DFT results

We ran DFT (r2SCAN) on rubidium chromate (Pnma) and found that its shear modulus is 14.1 GPa, its Young modulus is 36.2 GPa, its Poisson ratio (ν) is 0.28, its theoretical density is 3.68 g/cm³, its inverse volume compressibility is 27.9 GPa and its universal anisotropy factor AU is 0.16. In experiments on Rb2CrO4 (Pnma), the density is 3.518 g/cm³ (orthorhombic).
We ran DFT (r2SCAN) on RbK2AgF6 (P21/c) and found that its crystal binding energy relative to isolated atoms is 3.38 eV atom⁻¹ and its theoretical density is 3.49 g/cm³.
When BaAu2(SO4)4 (C2/m) (at 300 K) is calculated with DFT (r2SCAN), the wavenumber below which modes carry 90% of the heat in a polycrystal with 100 nm grains is 402 1/cm.
When a random alloy of In0.75Sc1.25O3 (Ia-3) is calculated with DFT (r2SCAN), the average nearest-neighbor distance d(In–O) is 2.18 angstrom and the average nearest-neighbor distance d(Sc–O) is 2.13 angstrom.
We ran LDA (VWN) on Fe3Co4Ge (P4/mmm) and found that its net magnetization is 1.78 μB/atom.
When the 119Sn Mössbauer spectrum of La4Pd3Sn (Pmm2) is calculated with DFT (r2SCAN), the Sn isomer shift δ (vs. CaSnO3 or SnO2) is 1.93 mm/s, the nuclear quadrupole splitting of Sn is 0.45 mm/s, the Sn-site Vzz is -5.43 ×10²¹ V/m² and the quadrupole asymmetry parameter for tin is 0.14.
We ran r2SCAN and r2SCAN+rVV10 on hafnium molybdate (P-3m1) and found that its highest longitudinal-optic (LO) polar mode frequency is 1018 1/cm.
We ran r2SCAN+D3(BJ) on Al3PAsSb (C2221) (at 1.5 GPa) and found that its calculated bandgap energy is 1.51 eV.